Computed values

| formula | symmetry | theory | Frohlich binding (hole) [meV] | Frohlich binding (electron) [meV] |
|---|---|---|---|---|
| SbB3O6 | C2 | DFT (r2SCAN) | 357 | 190 |
| cadmium zinc sulfide Cd$_3$ZnS$_4$ | P$\bar{4}$3m | DFT (r2SCAN) | 48 | 21 |